First-principles data

Compound  Symmetry  Functional  Result
ZnIn<sub>2</sub>SnP<sub>4</sub>  I-4  HSE06  electron complexity factor (HSE06) 0.9; smallest principal electron effective mass (HSE06) 0.10 mₑ; largest principal electron effective mass (HSE06) 0.11 mₑ; minimum same-k energy spacing from the lowest conduction band to the next near the conduction band minimum in HSE06 0.65 eV; assured Fermi surface complexity factor for electrons from HSE06 0.9; assured electron DOS mass m<sub>de</sub> calculated with the HSE06 hybrid functional 0.10 mₑ
Cd<sub>2</sub>ZnO<sub>3</sub>  Imm2  HSE06  electron complexity factor (HSE06) 0.9; smallest principal electron effective mass (HSE06) 0.18 mₑ; largest principal electron effective mass (HSE06) 0.19 mₑ; assured Fermi surface complexity factor for electrons from HSE06 0.9; assured electron DOS mass m<sub>de</sub> calculated with the HSE06 hybrid functional 0.18 mₑ; HSE06 max(⟨m<sub>e</sub>*⟩, ⟨m<sub>h</sub>*⟩) 1.682 mₑ